compound, space group, functional, result
Ba4PdTe5, "Immm, #71", r²SCAN+rVV10, unit cell volume 783.2 Å³; number of atoms in the cell 20
Be6NiO8, "Fm-3m, #225", MACE-MPA-0+D3(BJ) (machine-learned potential), unit cell volume 403.0 Å³; number of formula units Z 4
Sr2Mn2OTe2F2, "I4/mmm, #139", DFT-PBEsol, unit cell volume 346.1 Å³; number of atoms in the cell 18
Pb5ZnSe6, "C2/m, #12", DFT-r2SCAN, unit cell volume 676.5 Å³; number of formula units Z 2
MgHg2Se2Te, "Imm2, #44", DFT-r2SCAN, unit cell volume (12 atoms) 366.5 Å³; volume per atom 30.55 Å³
LuPaO4, "C2/m, #12", DFT-r2SCAN, unit cell volume 303.1 Å³; number of formula units Z 4
Ba3Pd2Zn2, Immm, DFT-PBEsol, unit cell volume (14 atoms) 397.0 Å³; volume per atom 28.36 Å³
Hf5NbSi4, "P4/m, #83", DFT-r2SCAN, unit cell volume 175.7 Å³; number of atoms in the cell 10
Co4ZnGaN2, P-6m2, r²SCAN+rVV10, unit cell volume (Z = 1) 79.54 Å³
In2Al3As4Sb, R3m, DFT-PBEsol, unit cell volume (hexagonal axes) 783.5 Å³; number of formula units Z 3
Ba3Ti2SnO9, "P4/mmm, #123", SevenNet-l3i5 (machine-learned potential), unit cell volume 204.6 Å³; number of atoms in the cell 15
ordered Al1.5Ga0.5O3, "Cm, #8", DFT (LDA), unit cell volume (20 atoms) 192.5 Å³